Calculated properties

1. Pm-3m ScPd3(100) on F-43m TmNiSb(100): r²SCAN+rVV10 with HSE06 band edges (remark: this method failed a lab check: a barrier's change between two metals on one substrate; 4f levels left out) electron Schottky barrier 0.253 eV, hole Schottky barrier 0.130 eV